DFT results

- FeCN₂ (No. 187): LDA magnetic moment 0.00 μB per formula unit
- NiMgGe₂O₆ (No. 15): r2SCAN+U magnetic moment 0.00 μB per formula unit
- PbCoRh₂ (No. 139): AM05 (remark: another spin order may be lower) magnetic moment 2.25 μB per formula unit
- LiB₂C₂ (No. 164): r2SCAN magnetic moment 0.00 μB per formula unit